Computed values

crystal	space group	theory	mean LO phonon frequency ω_LO [meV]
triclinic Rb2ZnP2Se6	P-1, no. 2	r2SCAN+rVV10 and r2SCAN	16